Calculated properties

crystal	space group	case	method	calculated minimum vertical band gap [eV]
TaSbO5	P4/n, no. 85	-	optB88-vdW	2.235
C12H8O4S4	C2221, no. 20	(001)-plane biaxial strain: -1.2%	HSE06+D3(BJ)	2.565